Computed values

1. Ba(N3)I (space group P2_1/m): hybrid DFT (HSE06) computed minimum vertical gap between the valence and conduction bands 4.08 eV
2. AlMoO(PO4)2 (space group I4cm): r2SCAN+U computed minimum vertical gap between the valence and conduction bands 3.04 eV
3. lithium cadmium vanadate (LiCdVO4) (space group Cmcm): hybrid DFT (HSE06) computed minimum vertical gap between the valence and conduction bands 4.46 eV
4. tetragonal PbTiO3 (space group P4mm): r2SCANh computed minimum vertical gap between the valence and conduction bands 3.99 eV, crystal density 7.64 g/cm³, decomposition energy ΔEd (compound minus competing phases) -22 meV per atom; vs lab value: density = 8.014 g/cm³ (perovskite, from unit-cell volume)